[PBEsol] W2IrPtNi2 (space group P4mm): volume of the conventional unit cell = 81.15 Å³, number of formula units Z = 1
[r²SCAN+D3(BJ)] orthorhombic TeO₂ (tellurium(IV) oxide) (space group Ima2): unit-cell volume = 390.5 Å³, number of formula units Z = 8
[PBE+D3(BJ)] monoclinic In₆Se₅S (space group Cm): cell volume (24 atoms) = 691.5 Å³
[r2SCAN] LuNiBC (space group P4/nmm): volume of the unit cell (8 atoms) = 90.80 Å³